First-principles data

Compound; Space group; Theory; Result
K₂MgSiTe₄; I4̄2m; r2SCAN+rVV10; "ab-plane effective electron mass 0.40 m_e; electron effective mass me* along the c direction 0.42 m_e"
Ag₂CoCl₄; I4̄2m; r2SCAN+U+rVV10; ab-plane effective electron mass 15 m_e